First-principles data

| Compound | Symmetry | Method | Density of states at the Fermi energy including spin-orbit interaction [per eV per atom] |
|---|---|---|---|
| YPt3Ga2 | P63/mmc | r2SCAN | 0.33 |